Simulation summary

Q: What does r2SCAN give for orthorhombic Al₃BaPd (Cmcm)?
A: The shear modulus G is 35.3 GPa, the E is 89.7 GPa, the Poisson's ratio is 0.27, the density is 4.83 g/cm3, the bulk modulus is 65.2 GPa and the universal anisotropy index (5G_V/GR + KV/KR − 6) is 0.50.

Q: What does r²SCAN+U shifted to the HSE06 gap give for orthorhombic AlO₅Ti₂ (Cmcm)?
A: The n∞ is 3.22, the high-frequency dielectric constant ε∞ is 10.4, the double refraction at long wavelengths is 2.410, the birefringence value (Δn) at λ = 589 nm is 1.933, the threshold energy for direct absorption of 1 per micrometer is 0.67 eV and the computed absorption onset relative to the band gap is 0.14 eV.

Q: What does r²SCAN+U give for tetragonal Bi₂CrO₈V (I4̄)?
A: The net magnetic moment μ is 0.08 μ_B/atom.

Q: What does r2SCAN give for orthorhombic AgRhSr₂ (Amm2)?
A: The Vzz(Rh) is 2.21 ×10²¹ V/m², the (Vxx − Vyy)/Vzz at the Rh site is 0.40, the Vzz(Ag) is 9.68 ×10²¹ V/m² and the (Vxx − Vyy)/Vzz at the Ag site is 0.89.

Q: What does r2SCAN give for tetragonal DyGe₂Pd₂ (I4/mmm)?
A: The C11 is 174 GPa, the C12 is 76.6 GPa, the C13 is 113 GPa, the C33 is 192 GPa, the C44 is 46.7 GPa and the C66 is 29.5 GPa.

Task: estimate the r²SCAN with HSE06 band edges result for La_Ca in monoclinic Ca₄O₉Ta₂ (P2₁/c) (site 4e at 0.29 0.5 0.77) (remark: further charges may be stable).
Answer: photoluminescence linewidth at 300 K for recombination of a valence-band hole with the defect in charge state 0 0.65 eV

Q: What does r2SCAN give for orthorhombic GePt₃Sr₄ (Pmm2)?
A: The enthalpy of formation is -0.84 eV per atom.

Q: What does MACE-MPA-0 (machine-learned potential) give for cubic Ru₃Si (Fm3̄m)?
A: The atomic volume is 13.4 Å3/atom.

Task: estimate the r²SCAN+rVV10 result for monoclinic AgI₆K₃Tl₂ (C2/m).
Answer: band center ε_4d − E_VBM of occupied Ag states -2.23 eV, number of 5p electrons per iodine atom in filled states 5.5 and band center ε_5p − E_VBM of occupied I states -1.32 eV

Task: estimate the r2SCAN result for ErIrGa (Pnma) (remark: 4f levels left out).
Answer: computed VBM–CBM gap 0.00 eV

Q: What does r²SCAN+rVV10 give for Cs2RbAg3Sb2 (R-3m)?
A: The energy separation ΔE to the next valence band is 0.12 eV.

Task: estimate the r²SCAN shifted to the HSE06 gap result for triclinic BF₆NaSn (P1).
Answer: n∞ 1.53, high-frequency dielectric constant ε∞ 2.35, refractive index at 589 nm 1.55, double refraction at long wavelengths 0.031, birefringence value (Δn) at λ = 589 nm 0.036 and V-number 37